Simulation summary

- tetragonal intermetallic Li₄NiHgSn₂ in P4̄m2: HSE06 calculated band gap 0.00 eV
- monoclinic barium copper fluoride (BaCu₂F₈) in C2: r2SCAN c_v at 298 K 0.549 kJ/(kg K)
- tetragonal intermetallic La₄Pd in I4/m: r2SCAN DOS at the Fermi level 1.01 per eV per atom
- SiTe in Cm: r2SCAN and r2SCAN+rVV10 maximum polar-mode LO frequency ω_LO 491 cm-1
- hexagonal intermetallic TiNi₄Pt in P6/mmm: r2SCAN absolute value of the spin moment μ_S at the Ni site (SOC included) 0.47 Bohr magnetons
- Cs2CdSn3Se8 in P212121, N on Se's site, site 4a at 0.02 0.11 0.74: HSE06 (remark: further charges may be stable) acceptor ionization energy (0/-1) 0.96 eV, trap depth E_c − E_t (0/-1) 1.06 eV
- tetragonal ZnCl₂ (zinc chloride) in I4̄2d: r2SCAN+rVV10 C11 22.0 GPa, C12 9.1 GPa, C13 16.6 GPa, C33 31.9 GPa, C44 16.1 GPa, C66 10.5 GPa
- tetragonal Ga₂Te₃ (gallium(III) telluride) in I4₁md: r2SCAN with spin–orbit coupling (remark: The undoped crystal's own electrons and holes change the coefficient by 10 μV/K or more up to 10¹⁸ per cm³ at 900 K, and the second set's often at heavier doping and lower temperature too. Those values hang on the gap, and on giving electrons and holes the same relaxation time. r2SCAN usually makes a gap too narrow. HSE06 gives these bands a gap of 1.41 eV) relaxation-time-normalized electrical conductivity of the undoped crystal at 600 K 0.00022 ×10¹⁸ per Ω m s, relaxation-time-normalized electrical conductivity of the undoped crystal at 900 K 0.012 ×10¹⁸ per Ω m s
- trigonal Al1 Br2 I1 in P3₁12: HSE06 calculated band gap 2.24 eV
- TlGdMo2O8 in P-3m1: r2SCAN shifted to the HSE06 gap direct absorption onset at α = 1 μm⁻¹ 5.10 eV, calculated absorption onset relative to the band gap 0.11 eV, direct absorption onset at α = 10 μm⁻¹ 5.43 eV, linear absorption coefficient (direct transitions, 589 nm) 0.00 per μm, ideal PCE at 0.5 μm absorber thickness (direct transitions only) 0.0 %
- orthorhombic lanthanum copper oxide (La₂Cu₂O₅) in Pbam, +1.6% biaxial strain in the (100) plane: rev-vdW-DF2 DOS within ~0.4 eV of E_F 0.242 states/eV per atom
- h-yttrium indium oxide: r2SCAN with HSE06 band edges p-type pinning level above the valence band edge 0.97 eV, depth of the n-type pinning level below E_C -0.86 eV
- tetragonal ZnSnP₂ (zinc tin phosphide) in P4̄m2, (100) surface plane, terminated by half a layer of SnP over ZnP: r2SCAN outward relaxation of surface Sn atoms relative to the slab center -0.26 angstrom, outward relaxation of surface P atoms relative to the slab center -0.62 angstrom
- trigonal magnesium gallium selenide (Mg₂Ga₂Se₅) in P3̄m1, p-type carriers: r2SCAN with spin–orbit coupling (remark: The undoped crystal's own electrons and holes change the coefficient by 10 μV/K or more up to 10¹⁸ per cm³ at 900 K, and the second set's often at heavier doping and lower temperature too. Those values hang on the gap, and on giving electrons and holes the same relaxation time. r2SCAN usually makes a gap too narrow. HSE06 gives these bands a gap of 1.24 eV) S at carrier concentration 1e+18 cm⁻³ and T = 600 K 588 μV/K, S at carrier concentration 1e+19 cm⁻³ and T = 600 K 393 μV/K, S at carrier concentration 1e+20 cm⁻³ and T = 600 K 216 μV/K, S at carrier concentration 1e+21 cm⁻³ and T = 600 K 109 μV/K
- rhombohedral ZnTiF₆ (zinc hexafluorotitanate) in R3̄, V_Zn center, in the growth that favours it most: r2SCAN with HSE06 band edges E_form (E_F at midgap) 0.77 eV
- Pnma HfSi(210) on F-43m BN(100): r2SCAN+rVV10 (remark: this method failed a lab check: work of separation) work of separation 2.99 J/m^2
- orthorhombic intermetallic WNiPt in Pmmn: r2SCAN shear modulus 120 GPa, Young's modulus 315 GPa
- orthorhombic AgAlTe₂ (silver aluminum telluride) in Pmn2₁, +1.6% biaxial strain in the (100) plane: PET-OMat-S (machine-learned potential) frequency of the lowest Γ-point optical mode (negative values denote imaginary frequencies) 25.56 cm-1
- Sr2Rh2ZnGa in Ibam: r2SCAN formation energy -0.47 eV atom⁻¹
- tetragonal lanthanum nickel carbide (La₂Ni₅C₃) in P4/mbm: r2SCAN fraction of incident sunlight absorbed by an opaque specimen 51 %, luminous transmittance of a 10 nm thick film 36 %, width of the hyperbolic frequency range 0.00 eV, average interband ε₂ between 800 and 2500 nm 30
- BiTeI/Cu₂WS₄ bilayer: HSE06 with r2SCAN's spin-orbit shift calculated band gap of Cu₂WS₄ 2.48 eV
- monoclinic C₁₄H₂₄Sn₂ in C2/m: r2SCAN+D3(BJ) (remark: doubtful) hole effective mass m_h* harmonically averaged over directions 2.511 m_e
- LaMoAsO in P4/nmm, (101) surface, ending in La over MoO: r2SCAN work function 2.45 eV
- orthorhombic perovskite barium hafnium sulfide (120) surface: r2SCAN+rVV10 surface energy σ 0.85 J/m^2